Simulation summary

MgRhZn6 [P6/mmm] / r²SCAN / interband contribution to ε_2 at 3 eV: 17 / interband contribution to ε_2 at 5 eV: 5.8
Cr₂O₇Rb₂ [C2/c] / r²SCAN / Bader partial charge averaged over Rb sites: 0.91 e / Bader partial charge averaged over Cr sites: 2.18 e / Bader partial charge averaged over O sites: -0.88 e
N₂WZn [P6₃/mmc], temperature: 300 K / r²SCAN / lattice thermal conductivity (k_L): 17 W/mK / lattice thermal conductivity κ_pure of isotopically pure material: 18 W/mK / lattice thermal conductivity at a crystallite size of 100 nm: 13 W/mK / lattice component of thermal diffusivity: 5.4 mm²/s / heat capacity at constant volume (C_v): 3.17 MJ/(m³ K) / anharmonic linewidth/frequency (heat-capacity-weighted, %): 1.2
parawollastonite (CaSiO3) [P21/c] / HSE06 / theoretical minimum direct band gap: 6.73 eV